Within r2SCAN, MgAl2Si2 (P-3m1) is found to have an energy of formation of 0.0 eV per atom.
monoclinic SnTe₅Zr₄ (No. 12) was studied in r2SCAN+rVV10, where its field gradient Vzz (Sn) equals -1.49 ×10²¹ V/m² and its field gradient's asymmetry (Sn) equals 0.15.
In4NAs3 (Amm2) (-1.5% biaxial strain in the (001) plane) was studied in HSE06, where its energy relative to the unstrained cell equals 2.946 meV/atom and its mean in-plane stress, positive in tension equals -1.260 GPa.
Within HSE06, tetragonal GeSi (No. 115) (+1.5% biaxial strain in the (100) plane) is found to have a calculated smallest direct gap of 1.080 eV, a median energy of the optical transitions of 4.516 eV, an energy relative to the unstrained cell of 5.612 meV/atom and a mean in-plane stress, positive in tension of 2.898 GPa.
hexagonal GeNi₃ (No. 194) was studied in r2SCAN, where its width of hyperbolic range equals 0.00 eV and its mean interband ε2 from 800 to 2500 nm equals 41.
Within HSE06 with spin-orbit coupling, trigonal GeSb₄Se₄ (No. 164) is found to have a band gap by HSE06 with spin-orbit coupling of 0.17 eV, an inversion energy by HSE06 (negative if inverted) of -0.77 eV and a topological band gap by HSE06 of 0.17 eV.
triclinic HfLa₈O₂₄Sc₇ (No. 2) was studied in r2SCAN, where its density equals 6.16 g/cm³, its energy above competing phases equals 20 meV/atom, its cohesive energy equals 7.14 eV/atom and its states at Fermi level equals 0.21 per eV per atom.
trigonal CaSr₂Te₃ (No. 164) was studied in r2SCAN + SOC, where its undoped conductivity over relaxation time (900 K) equals 0.00014 ×10¹⁸ per Ω m s.
Within r2SCAN+U and HSE06, monoclinic Ba₂CaCuF₁₄Fe₂ (No. 15) is found to have a highest polar longitudinal frequency of 589 cm-1.
Within r2SCAN, hexagonal lithium monoboride (LiB) (No. 194) is found to have a states at the Fermi level of 0.17 per eV per atom.
monoclinic C₃FLaO₉Ra₂ (No. 11) was studied in r2SCAN, where its calculated least direct gap with spin-orbit coupling equals 4.67 eV.
Within r2SCAN+rVV10, the random-alloy phase of CuAlₓGa₁₋ₓTe₂ (x = 0.25) (No. 122) is found to have a mean nearest neighbour distances (Al–Te) of 2.63 Å and a mean nearest neighbour distances (Ga–Te) of 2.64 Å.